DFT results

CaCd₃O₄ (Pm-3m) was studied in MACE-MPA-0 (machine-learned potential), where its enthalpy of mixing ΔH_mix from the Fm-3m end members CaO and CdO equals -10.9 meV/atom.